Computed values

compound, symmetry, case, method, result, lab value
Cr2GeN, Cmcm, (011) surface, DFT (r2SCAN), WF 4.1 eV, -
HoFe2B2, I4/mmm, -, "r2SCAN+DMFT at 600 K with a fixed double counting, paramagnetic, with an assumed rate for phonons", DMFT resistivity at 600 K 73 μΩ·cm, -
FeBeSi, I4mm, -, DFT (r2SCAN), electron band mass 1.50 m₀, -
Cs3HSe2O8, C2/c, -, DFT (r2SCAN), rigidity modulus 9.1 GPa; Young's modulus 23.8 GPa; Poisson ratio 0.31; ρ_calc 4.12 g/cc; bulk modulus 20.6 GPa; universal anisotropy 1.1, -
nickel trifluoride (NiF3), P2/m, -, r2SCAN+U+rVV10, energy above the hull (EAH) 202 meV atom⁻¹; ρ_calc 3.64 g/cc, -
TlMn2O4, C2/c, -, r2SCAN+U, calculated energy gap 0.0 eV, -
C16H14, P21, -, r2SCAN+rVV10, formation energy per atom 0.0 eV per atom, -
hafnon (hafnium orthosilicate), -, -, DFT (r2SCAN), unit cell dimension a 6.582 Å; c 5.972 Å; ρ_calc 6.947 g/cc; average nearest-neighbour interatomic distance 1.705 Å; minimum first-shell coordination distance d_min of O 1.623 Å; distance from oxygen to the furthest atom in its first coordination sphere 1.623 Å, "a = 6.572, c = 5.963 Å (zircon), density 6.97 g/cm³ (hafnon, calculated from X-ray cell, synthetic)"